{"compound": "Pt3Au", "space_group": "R-3m", "method": "r2SCAN", "net magnetic moment [μB/formula unit]": 0.00}
{"compound": "Rb2RuCl4Br2", "space_group": "I4/mmm", "method": "r2SCAN+SOC", "remark": "other calculations of this phase find no net moment", "net magnetic moment [μB/formula unit]": 1.99}